Calculated properties

6H-CdI₂ (space group No. 164); r2SCAN+rVV10 (remark: without LO-TO splitting); top zone-centre optical mode: 150 cm⁻¹
MgCd2SeSTe (space group Cm); vdW-DF2; lowest optical-branch frequency at the BZ center (negative for an imaginary mode): 43.10 cm⁻¹
rhombohedral Ca2 Fe2 Ni15 (space group No. 166); DFT-r2SCAN; incompressibility: 151 GPa
orthorhombic Cs1 Hg1 Pu1 Se3 (space group No. 63); r2SCAN+rVV10; hole mass parallel to the c-axis: 0.53 mₑ; hole effective mass along [100]: 2.0 mₑ; hole effective mass along the b axis: 7.6 mₑ
cubic Cd6 Hf1 O8 (space group No. 225); HISS; calculated smallest direct gap: 2.516 eV; orientationally averaged effective hole mass (harmonic average): 0.776 mₑ; GH: 51.84 GPa; Young's modulus E in the Hill approximation: 138.1 GPa; c11: 195.2 GPa; c12: 108.0 GPa
tetragonal Co8 La1 Si5 (space group No. 140); DFT-r2SCAN; number of electrons in occupied 3p states per Si atom: 3.0; centre of gravity of the occupied Si 3p states with respect to the Fermi energy: -4.66 eV
tetragonal Ge1 O4 Pb2 (space group No. 139); mBJ; orientationally averaged effective hole mass (harmonic average): 0.894 mₑ; median of the optical transition energies: 7.000 eV
Fm-3m BaF2(110) on Fd-3m La2Zr2O7(110); r2SCAN+rVV10; work of separation W_sep: 0.638 J m-2; minimum distance across the interface d_min: 2.25 Å; interfacial dipole shift: -0.895 eV